Computed values

Formula, Space group, Method, Result
BaGd2PbO5, "P4/mbm, no. 127", PBE+U, unit cell volume (18 atoms) 302.9 Å³
Au3Ag2In, "P-6m2, no. 187", r²SCAN+SOC, conventional cell volume 109.3 Å³; number of atoms in the cell 6
Pt4SiGe3, "Pm, no. 6", r2SCAN, conventional cell volume (8 atoms) 128.8 Å³
MgYAu2Ga2, "P-3m1, no. 164", PBEsol, unit cell volume 112.7 Å³; number of formula units Z 1; volume per atom 18.79 Å³
Cs2AgTaS4, "Fddd, no. 70", PET-OMAD-S (machine-learned potential), cell volume V 2013 Å³; number of atoms in the cell 64
KYTiSnO6, "P21/c, no. 14", r²SCAN+rVV10, unit cell volume 513.6 Å³; number of atoms in the cell 40
Y2Mn2Ga2B, C2/m, PET-OMAD-S (machine-learned potential), cell volume (14 atoms) 229.0 Å³
PdPt3Ge2Si2, "Pm, no. 6", r2SCAN, unit-cell volume (Z = 1) 125.7 Å³; volume per atom 15.72 Å³
Hg6SSe4Te, P3m1, PBE, conventional cell volume 372.5 Å³; number of formula units Z 1; volume per atom 31.04 Å³
zinc-blende AlP, F-43m, SevenNet-l3i5 (machine-learned potential), volume of the conventional unit cell (8 atoms) 166.4 Å³; volume per atom 20.80 Å³
SrPt4Ge4, "I4/m, no. 87", r2SCAN, unit-cell volume (Z = 2) 355.0 Å³; volume per atom 19.72 Å³
ZnO (zinc monoxide), "P63mc, no. 186", r2SCAN, unit cell volume (12 atoms) 141.6 Å³